With PBEsol, we obtain for Ag4TiSe2S2 (P-421m) a unit cell volume (18 atoms) of 400.4 Å³ and a volume per atom of 22.24 Å³.

With PET-MAD-S 1.6 (machine-learned potential), we obtain for rock-salt GaAs a unit-cell volume (8 atoms) of 150.9 Å³ and a volume per atom of 18.87 Å³.